DFT results

## Y4Zr3O12 (space group P-1, #2)
hybrid DFT (HSE06) results
calculated band-gap energy: 5.84 eV

## LaPd (space group Pnma, #62)
DFT (r2SCAN) results
imaginary part of the dielectric constant due to interband transitions at 3 eV: 12
imaginary part of the dielectric constant due to interband transitions at 5 eV: 7.9

## Hf2TaTe6 (space group C2/m, #12)
r2SCAN+rVV10 results
E_f: -0.76 eV per atom

## ZrPdSb (space group Pnma, #62)
DFT (r2SCAN) results
imaginary part of the dielectric constant due to interband transitions at 0.5 eV: 43
imaginary part of the dielectric constant due to interband transitions at 0.75 eV: 26
imaginary part of the dielectric constant due to interband transitions at 1 eV: 24
imaginary part of the dielectric constant due to interband transitions at 1.25 eV: 21
imaginary part of the dielectric constant due to interband transitions at 1.5 eV: 20
imaginary part of the dielectric constant due to interband transitions at 2 eV: 18

## RbCrP2Se4S3 (space group C2, #5)
r2SCAN+rVV10 shifted to the HSE06 gap results
RI (λ = 589 nm, ⊥ ab plane): 2.53
refractive index n along [010] at λ = 589 nm: 2.65
RI at 589 nm (along a): 2.79

## devitrite (Na2Ca3Si6O16), oxygen vacancy defect (Vac_O), site 2i at 0.28 1.0 0.98, in the growth that favours it most
r2SCAN with HSE06 band edges results
remark: further charges may be stable
formation energy with the Fermi level at midgap: 0.99 eV

## HoGa3 (space group P63/mmc)
DFT (r2SCAN) results
E_f: -0.56 eV per atom

## LaIrCuAl5 (space group Imm2, #44)
DFT (r2SCAN) results
electric field gradient V_zz at La: 14.1 ×10²¹ V/m²
electric field gradient asymmetry η at the lanthanum nucleus: 0.02
unsigned quadrupole coupling constant (QCC) of La: 70.1 MHz
highest zero-field quadrupole resonance frequency of the La nuclei: 15.0 MHz
electric field gradient V_zz at Cu: 1.09 ×10²¹ V/m²
electric field gradient asymmetry η at the copper nucleus: 0.86

## 6H-silicon carbide (space group P63mc, #186)
DFT (r2SCAN) results
remark: signs depend on the cell's orientation
r13^ion: 0.26 pm/V
r51^ion: 0.25 pm/V

## Nb2IrB2 (space group Immm, #71)
DFT (r2SCAN) results
mean Bader charge on niobium atoms: 1.33 e
mean Bader charge on iridium atoms: -1.23 e
mean Bader charge on boron atoms: -0.71 e

## Te2SO7 (space group Pmn21), C on O's site, site 2a at 0 0.36 0.78, in the growth that favours it most
r2SCAN+rVV10 with HSE06 band edges results
remark: The perfect crystal gains by a distortion that a defect or a carrier set off in another calculation, so it is probably unstable at 0 K, and these numbers are for the undistorted form
formation energy with the Fermi level at midgap: 4.32 eV

## Dy4B4O11F2 (space group C2/c), (001) surface, ending in B over O and O, from the bulk band edges
DFT (r2SCAN) results
remark: 4f levels left out
surface electron affinity: 0.99 eV

## Rb2EuMgSb2 (space group P-4m2)
r2SCAN+rVV10 results
calculated band-gap energy: 0.34 eV

## TaNiGa (space group P-62m, #189)
MS-B86bl results
density of states within about 0.2 eV of the Fermi energy: 0.442 states/eV per atom

## TcRu (space group P-6m2, #187)
DFT (r2SCAN) results
unsigned quadrupole coupling constant (QCC) of Ru: 26.3 MHz
highest zero-field quadrupole resonance frequency of the Ru nuclei: 7.89 MHz

## Sc2TaNbO8 (space group C2, #5)
SevenNet-0 (machine-learned potential) results
K_0: 133 GPa

## MnS2O6F2 (space group P-3)
r2SCAN+U+rVV10 results
formation energy relative to the convex hull: 0.0 meV/atom
density: 2.79 g cm⁻³
experimental value: MnS2O6F2 (phase not stated): density = 2.64 g/cm³ (powder, 296 K, displacement in CCl4)

## C15 YFe2 (space group Fd-3m)
DFT (r2SCAN) results
bare conduction-electron plasma energy E_p: 3.36 eV
energy of the lowest plasmon mode: 8.48 eV
−ε′/ε″ (633 nm): 0.17
solar absorptance of an opaque sample: 42 %
daylight transmittance of a 10 nm film: 22 %
mean imaginary part of the interband dielectric function from 800 to 2500 nm: 34

## L10 CrPt(100) (space group P4/mmm, #123)
DFT (r2SCAN) results
WF: 4.36 eV

## MgPtO3 (space group R3c, #161)
r2SCAN+SOC results
remark: The undoped crystal's own electrons and holes change the coefficient by 10 μV/K or more up to 10¹⁸ per cm³ at 900 K, and the second set's often at heavier doping and lower temperature too. Those values hang on the gap, and on giving electrons and holes the same relaxation time. r2SCAN usually makes a gap too narrow. HSE06 gives these bands a gap of 2.71 eV
σ/τ (undoped, 900 K): 0.0022 ×10¹⁸ per Ω m s

## SnSiSe4 (space group P-42c)
r2SCAN+rVV10 shifted to the HSE06 gap results
n_⊥c (λ = 589 nm): 2.96
c-axis refractive index at 589 nm: 2.78

## CaO3 (space group Aea2, #41), +1.5% biaxial strain in the (001) plane, other dimensions held
DFT (r2SCAN) results
lowest Γ-point phonon frequency excluding acoustic modes (imaginary reported as negative): 90.34 1/cm
orientationally averaged electronic relative permittivity ε_r,∞: 2.970
orientationally averaged refractive index in the long-wavelength limit: 1.723

## MgBeSn2P4 (space group I-4, #82), tin antisite on the magnesium site (Sn_Mg)
r2SCAN with HSE06 band edges results
remark: further charges may be stable
N_unpaired (q = +2): 0.00
N_unpaired (q = +1): 1
N_unpaired (q = 0): 0.00

## CaNiO3 (space group P63mc), electrons
r2SCAN+U+SOC results
S at carrier concentration 1e+18 cm⁻³ and T = 600 K: -836 μV/K
S at carrier concentration 1e+19 cm⁻³ and T = 600 K: -638 μV/K
S at carrier concentration 1e+20 cm⁻³ and T = 600 K: -440 μV/K
S at carrier concentration 1e+21 cm⁻³ and T = 600 K: -244 μV/K